Calculated properties

r²SCAN+rVV10 predicts that BaSeCl$_6$ (space group R-3m, rhombohedral) has a cell volume V (hexagonal axes) of 629.3 Å³, a number of atoms in the cell of 24 and a volume per atom of 26.22 Å³.
PET-OMat-S (machine-learned potential) predicts that Sr$_3$MgC$_8$ (space group Cm, monoclinic) has a cell volume V (Z = 2) of 427.8 Å³.